{"compound": "cubic Sr2UNiO6", "space_group": "#225", "method": "PBEsol+U", "maximum atom-resolved spin moment [μB]": 1.630}
{"compound": "tetragonal Sr2CoPd3Al4", "space_group": "#115", "method": "GGA-PBEsol", "remark": "doubtful", "maximum atom-resolved spin moment [μB]": 0.000}
{"compound": "PbMoF6", "space_group": "P312", "system": "-1.5% uniaxial strain along [0001]", "method": "DFT-LDA", "maximum atom-resolved spin moment [μB]": 1.625}
{"compound": "monoclinic CuWO3F2", "space_group": "#11", "system": "4 GPa", "method": "r²SCAN", "maximum atom-resolved spin moment [μB]": 0.742}
{"compound": "cubic Cs2InCrBr6", "space_group": "#225", "method": "r²SCAN50", "remark": "not the ground state", "maximum atom-resolved spin moment [μB]": 3.159}
{"compound": "cubic NpAl3", "space_group": "#221", "method": "HSE", "maximum atom-resolved spin moment [μB]": 3.388, "lab value": "ordered moment 1.2 μB (AuCu3 type, for Np, neutron diffraction or Mössbauer)"}